First-principles data

When Y6PtCu2 in No. 71 is calculated with r2SCAN meta-GGA, the energy above hull is 55 meV/atom, the cohesive energy is 4.63 eV/atom, the states at Fermi level is 0.86 per eV per atom, the unenhanced Sommerfeld coefficient is 18.18 mJ/(mol K²), the density is 6.37 g/cm³ and the formation energy with spin-orbit coupling is -0.386 eV/atom.
We ran r2SCAN+rVV10 on amorphous Ge31Se69 (remark: a learned potential made the glass) and found that its vibrational entropy at 300 K is 4.77 k_B per atom and its zero-point energy is 28.8 meV/atom.
We ran r2SCAN meta-GGA on Ta3ZnC2 in No. 194 and found that its energy above hull is 68 meV/atom, its cohesive energy is 7.29 eV/atom, its states at Fermi level is 0.38 per eV per atom, its unenhanced Sommerfeld coefficient is 5.34 mJ/(mol K²), its density is 13.23 g/cm³ and its formation energy with spin-orbit coupling is -0.524 eV/atom.
We ran r2SCAN+U on SrMoF5 in No. 15 and found that its isochoric heat capacity (50 K) is 41.3 J/(mol K), its isochoric heat capacity (100 K) is 87.5 J/(mol K), its isochoric heat capacity (200 K) is 132.3 J/(mol K), its isochoric heat capacity (298 K) is 151.2 J/(mol K), its isochoric heat capacity (600 K) is 168.0 J/(mol K) and its isochoric heat capacity (1000 K) is 172.2 J/(mol K).
When TaNiAs in No. 62 is calculated with r2SCAN meta-GGA, the energy above hull is 36 meV/atom, the cohesive energy is 5.61 eV/atom, the states at Fermi level is 0.12 per eV per atom, the unenhanced Sommerfeld coefficient is 0.84 mJ/(mol K²), the density is 12.41 g/cm³ and the formation energy with spin-orbit coupling is -0.450 eV/atom.
We ran r2SCAN+U on Ca2TaWO6 in No. 14 and found that its isochoric heat capacity (50 K) is 29 J/(mol K), its isochoric heat capacity (100 K) is 86 J/(mol K), its isochoric heat capacity (200 K) is 161 J/(mol K), its isochoric heat capacity (298 K) is 197 J/(mol K), its isochoric heat capacity (600 K) is 233 J/(mol K) and its isochoric heat capacity (1000 K) is 243 J/(mol K).
We ran r2SCAN meta-GGA on Y2PtAgAl4 in No. 38 and found that its energy above hull is 28 meV/atom, its cohesive energy is 4.65 eV/atom, its states at Fermi level is 0.26 per eV per atom, its unenhanced Sommerfeld coefficient is 4.88 mJ/(mol K²), its density is 6.38 g/cm³ and its formation energy with spin-orbit coupling is -0.749 eV/atom.
When Mg3Ga2S6 in No. 166 is calculated with r2SCAN+rVV10, harmonic, at constant volume, the harmonic heat capacity at 298 K by r2SCAN is 244 J/(mol K).
We ran PBEsol+DMFT on Sr2TiMoO6 in No. 123 and found that its electronic heat capacity coefficient γ is 16.90 mJ/(mol K²).
When Ba2Sr6IrPt in No. 225 is calculated with r2SCAN meta-GGA, the energy above hull is 71 meV/atom, the cohesive energy is 3.03 eV/atom, the states at Fermi level is 0.84 per eV per atom, the unenhanced Sommerfeld coefficient is 19.8 mJ/(mol K²), the density is 4.44 g/cm³ and the formation energy with spin-orbit coupling is -0.239 eV/atom.
We ran r2SCAN meta-GGA on KMo3S3 in No. 176 and found that its energy above hull is 0.0 meV/atom, its cohesive energy is 4.75 eV/atom, its states at Fermi level is 0.007 per eV per atom, its unenhanced Sommerfeld coefficient is 0.112 mJ/(mol K²) and its density is 4.68 g/cm³.
We ran r2SCAN meta-GGA on Ba4Sn3O10 in No. 139 and found that its volume at 300 K is 15.24 Å³/atom, its density at 300 K is 6.83 g/cm³, its static bulk modulus is 134 GPa, its bulk modulus at 0 K is 130 GPa, its bulk modulus at 300 K is 126 GPa and its heat capacity at constant pressure at 300 K is 360 J/(mol K).
When ZrNbCu in No. 129 is calculated with r2SCAN meta-GGA, the energy above hull is 34 meV/atom, the cohesive energy is 5.41 eV/atom, the states at Fermi level is 0.84 per eV per atom, the unenhanced Sommerfeld coefficient is 5.91 mJ/(mol K²) and the density is 7.83 g/cm³.
We ran r2SCAN meta-GGA on Sr2NbN3 in C2/c and found that its isochoric heat capacity (50 K) is 28.8 J/(mol K), its isochoric heat capacity (100 K) is 66.0 J/(mol K), its isochoric heat capacity (200 K) is 103.8 J/(mol K), its isochoric heat capacity (298 K) is 121.2 J/(mol K), its isochoric heat capacity (600 K) is 140.4 J/(mol K) and its isochoric heat capacity (1000 K) is 145.8 J/(mol K).
When a sheet of HfZrNbS6 in P312 (1 layer) is calculated with PBEsol+DMFT, the electronic heat capacity coefficient γ is 13.950 mJ/(mol K²).
We ran r2SCAN meta-GGA on PdAg in Fd-3m and found that its energy above hull is 0.0 meV/atom, its cohesive energy is 3.56 eV/atom, its states at Fermi level is 0.53 per eV per atom, its unenhanced Sommerfeld coefficient is 2.50 mJ/(mol K²) and its density is 11.17 g/cm³.